Simulation summary

O6Ra2TeZn (Fm-3m)
functional: HSE06
calculated least direct gap: 2.24 eV
calculated band gap with spin-orbit coupling: 2.24 eV
calculated least direct gap with spin-orbit coupling: 2.24 eV